Crystal  Symmetry  Functional  Result
C22H24N2O6  P-1  r2SCAN+rVV10  electron DOS mass mde 5.3 m0; NC (300 K) 3.1e+20 cm⁻³; ΔE to next CB 1.55 eV; hole eff. mass 2.3 m0; mh* (DOS) 2.4 m0; effective density of states for holes at T = 300 K 9.6e+19 cm⁻³
Sn  Pm-3m  r²SCAN  ε2 at 3 eV excluding the intraband (Drude) term 2.4; ε2 at 5 eV excluding the intraband (Drude) term 4.4